Task: estimate the r²SCAN result for Sr2AgIrO6 (P-1).
Answer: 11 component of the elastic stiffness tensor in Voigt notation 127 GPa, 12 component of the elastic stiffness tensor in Voigt notation 80.8 GPa, 13 component of the elastic stiffness tensor in Voigt notation 91.8 GPa, 22 component of the elastic stiffness tensor in Voigt notation 162 GPa, 23 component of the elastic stiffness tensor in Voigt notation 81.6 GPa and 33 component of the elastic stiffness tensor in Voigt notation 167 GPa

Task: estimate the r²SCAN result for Mg2GaVN4 (Pmn21).
Answer: 11 component of the elastic stiffness tensor in Voigt notation 279 GPa, 12 component of the elastic stiffness tensor in Voigt notation 109 GPa, 13 component of the elastic stiffness tensor in Voigt notation 101 GPa, 22 component of the elastic stiffness tensor in Voigt notation 263 GPa, 23 component of the elastic stiffness tensor in Voigt notation 110 GPa and 33 component of the elastic stiffness tensor in Voigt notation 226 GPa

Task: estimate the r2SCAN+rVV10 result for Ca2YMgTe4 (P2/m).
Answer: 46 component of the elastic stiffness tensor in Voigt notation 14.3 GPa

Q: What does r²SCAN give for Ho2O2(SO4) (C2/c)?
A: The 11 component of the elastic stiffness tensor in Voigt notation is 190 GPa, the 12 component of the elastic stiffness tensor in Voigt notation is 117 GPa, the 13 component of the elastic stiffness tensor in Voigt notation is 100 GPa, the 22 component of the elastic stiffness tensor in Voigt notation is 239 GPa, the 23 component of the elastic stiffness tensor in Voigt notation is 88.6 GPa and the 33 component of the elastic stiffness tensor in Voigt notation is 220 GPa.

Q: What does r²SCAN give for CaTa2O6 (P-31m)?
A: The 11 component of the elastic stiffness tensor in Voigt notation is 281 GPa, the 12 component of the elastic stiffness tensor in Voigt notation is 141 GPa, the 13 component of the elastic stiffness tensor in Voigt notation is 59.1 GPa, the 33 component of the elastic stiffness tensor in Voigt notation is 111 GPa, the 44 component of the elastic stiffness tensor in Voigt notation is 44.8 GPa and the 15 component of the elastic stiffness tensor in Voigt notation is 13.0 GPa.

Q: What does r2SCAN+rVV10 give for Y2PdSb2 (P63mc)?
A: The 11 component of the elastic stiffness tensor in Voigt notation is 148 GPa, the 12 component of the elastic stiffness tensor in Voigt notation is 79.0 GPa, the 13 component of the elastic stiffness tensor in Voigt notation is 50.2 GPa, the 33 component of the elastic stiffness tensor in Voigt notation is 105 GPa and the 44 component of the elastic stiffness tensor in Voigt notation is 53.0 GPa.

Q: What does r²SCAN give for CaBi2RuO6 (C2)?
A: The 11 component of the elastic stiffness tensor in Voigt notation is 181 GPa, the 12 component of the elastic stiffness tensor in Voigt notation is 29.6 GPa, the 13 component of the elastic stiffness tensor in Voigt notation is 36.3 GPa, the 22 component of the elastic stiffness tensor in Voigt notation is 81.1 GPa, the 23 component of the elastic stiffness tensor in Voigt notation is 33.9 GPa and the 33 component of the elastic stiffness tensor in Voigt notation is 110 GPa.

Q: What does r²SCAN give for Mg6NiBi2 (P-62m)?
A: The 11 component of the elastic stiffness tensor in Voigt notation is 82.5 GPa, the 12 component of the elastic stiffness tensor in Voigt notation is 33.3 GPa, the 13 component of the elastic stiffness tensor in Voigt notation is 25.0 GPa, the 33 component of the elastic stiffness tensor in Voigt notation is 86.8 GPa and the 44 component of the elastic stiffness tensor in Voigt notation is 19.2 GPa.

Q: What does r²SCAN give for Ca2AlRuO6 (C2/m)?
A: The 11 component of the elastic stiffness tensor in Voigt notation is 342 GPa, the 12 component of the elastic stiffness tensor in Voigt notation is 99.7 GPa, the 13 component of the elastic stiffness tensor in Voigt notation is 133 GPa, the 22 component of the elastic stiffness tensor in Voigt notation is 332 GPa, the 23 component of the elastic stiffness tensor in Voigt notation is 123 GPa and the 33 component of the elastic stiffness tensor in Voigt notation is 350 GPa.

Task: estimate the r²SCAN result for Ti4Co2Ni3 (C2/m).
Answer: 11 component of the elastic stiffness tensor in Voigt notation 242 GPa, 12 component of the elastic stiffness tensor in Voigt notation 123 GPa, 13 component of the elastic stiffness tensor in Voigt notation 120 GPa, 22 component of the elastic stiffness tensor in Voigt notation 194 GPa, 23 component of the elastic stiffness tensor in Voigt notation 138 GPa and 33 component of the elastic stiffness tensor in Voigt notation 255 GPa

Q: What does r2SCAN+rVV10 give for C9H9BrCuN5 (P-1)?
A: The 45 component of the elastic stiffness tensor in Voigt notation is -8.4 GPa, the 46 component of the elastic stiffness tensor in Voigt notation is 4.3 GPa and the 56 component of the elastic stiffness tensor in Voigt notation is -5.1 GPa.

Q: What does r2SCAN+rVV10 give for Sr10As4O3 (I4/mmm)?
A: The 11 component of the elastic stiffness tensor in Voigt notation is 89.5 GPa, the 12 component of the elastic stiffness tensor in Voigt notation is 24.3 GPa, the 13 component of the elastic stiffness tensor in Voigt notation is 30.4 GPa, the 33 component of the elastic stiffness tensor in Voigt notation is 88.0 GPa, the 44 component of the elastic stiffness tensor in Voigt notation is 26.0 GPa and the 66 component of the elastic stiffness tensor in Voigt notation is 25.3 GPa.

Task: estimate the r²SCAN result for Ag8AlSn2 (P-1).
Answer: 24 component of the elastic stiffness tensor in Voigt notation -5.7 GPa, 25 component of the elastic stiffness tensor in Voigt notation 1.5 GPa, 26 component of the elastic stiffness tensor in Voigt notation 2.0 GPa, 34 component of the elastic stiffness tensor in Voigt notation 5.2 GPa, 35 component of the elastic stiffness tensor in Voigt notation -3.7 GPa and 36 component of the elastic stiffness tensor in Voigt notation 7.6 GPa

Task: estimate the r²SCAN result for SrRh2Al3 (Cmcm).
Answer: 44 component of the elastic stiffness tensor in Voigt notation 68.0 GPa, 55 component of the elastic stiffness tensor in Voigt notation 40.7 GPa and 66 component of the elastic stiffness tensor in Voigt notation 37.9 GPa

Q: What does r2SCAN+rVV10 give for Sb2Te3 (C2/m)?
A: The 44 component of the elastic stiffness tensor in Voigt notation is 34.9 GPa, the 55 component of the elastic stiffness tensor in Voigt notation is 17.6 GPa, the 66 component of the elastic stiffness tensor in Voigt notation is 11.9 GPa, the 15 component of the elastic stiffness tensor in Voigt notation is -8.5 GPa, the 25 component of the elastic stiffness tensor in Voigt notation is 8.0 GPa and the 35 component of the elastic stiffness tensor in Voigt notation is -1.1 GPa.

Task: estimate the r2SCAN+rVV10 result for C7H7CuINO2 (P21/c).
Answer: 11 component of the elastic stiffness tensor in Voigt notation 25.0 GPa, 12 component of the elastic stiffness tensor in Voigt notation 16.0 GPa, 13 component of the elastic stiffness tensor in Voigt notation 9.4 GPa, 22 component of the elastic stiffness tensor in Voigt notation 32.0 GPa, 23 component of the elastic stiffness tensor in Voigt notation 12.7 GPa and 33 component of the elastic stiffness tensor in Voigt notation 22.1 GPa

Q: What does r2SCAN+rVV10 give for La6BiAs3Te2 (C2/m)?
A: The 44 component of the elastic stiffness tensor in Voigt notation is 66.6 GPa, the 55 component of the elastic stiffness tensor in Voigt notation is 30.9 GPa, the 66 component of the elastic stiffness tensor in Voigt notation is 26.2 GPa, the 15 component of the elastic stiffness tensor in Voigt notation is 18.9 GPa, the 25 component of the elastic stiffness tensor in Voigt notation is -10.8 GPa and the 35 component of the elastic stiffness tensor in Voigt notation is -8.6 GPa.

Task: estimate the r²SCAN result for Ti3Ta2B6 (Cmmm).
Answer: 44 component of the elastic stiffness tensor in Voigt notation 232 GPa, 55 component of the elastic stiffness tensor in Voigt notation 264 GPa and 66 component of the elastic stiffness tensor in Voigt notation 235 GPa

Task: estimate the r2SCAN+rVV10 result for BaTe3 (P-421m).
Answer: 11 component of the elastic stiffness tensor in Voigt notation 47.5 GPa, 12 component of the elastic stiffness tensor in Voigt notation 28.1 GPa, 13 component of the elastic stiffness tensor in Voigt notation 16.3 GPa, 33 component of the elastic stiffness tensor in Voigt notation 48.5 GPa, 44 component of the elastic stiffness tensor in Voigt notation 24.5 GPa and 66 component of the elastic stiffness tensor in Voigt notation 31.1 GPa

Task: estimate the r2SCAN+rVV10 result for C18H12CoN2S2 (P21/c).
Answer: 11 component of the elastic stiffness tensor in Voigt notation 33.7 GPa, 12 component of the elastic stiffness tensor in Voigt notation 10.8 GPa, 13 component of the elastic stiffness tensor in Voigt notation 9.1 GPa, 22 component of the elastic stiffness tensor in Voigt notation 22.9 GPa, 23 component of the elastic stiffness tensor in Voigt notation 16.8 GPa and 33 component of the elastic stiffness tensor in Voigt notation 21.1 GPa

Q: What does r²SCAN give for LiZnBO3 (P-1)?
A: The 44 component of the elastic stiffness tensor in Voigt notation is 50.3 GPa, the 55 component of the elastic stiffness tensor in Voigt notation is 58.1 GPa, the 66 component of the elastic stiffness tensor in Voigt notation is 42.1 GPa, the 14 component of the elastic stiffness tensor in Voigt notation is 19.0 GPa, the 15 component of the elastic stiffness tensor in Voigt notation is 15.9 GPa and the 16 component of the elastic stiffness tensor in Voigt notation is -14.7 GPa.

Task: estimate the r2SCAN+U result for Fe2CrO4 (P41).
Answer: 16 component of the elastic stiffness tensor in Voigt notation 0.7 GPa

Task: estimate the r²SCAN result for SrMg(SO4)2 (R-3).
Answer: 15 component of the elastic stiffness tensor in Voigt notation 1.1 GPa

Task: estimate the r²SCAN result for Sr2Au3Ga (Pmm2).
Answer: 11 component of the elastic stiffness tensor in Voigt notation 55.1 GPa, 12 component of the elastic stiffness tensor in Voigt notation 40.1 GPa, 13 component of the elastic stiffness tensor in Voigt notation 33.7 GPa, 22 component of the elastic stiffness tensor in Voigt notation 103 GPa, 23 component of the elastic stiffness tensor in Voigt notation 73.1 GPa and 33 component of the elastic stiffness tensor in Voigt notation 103 GPa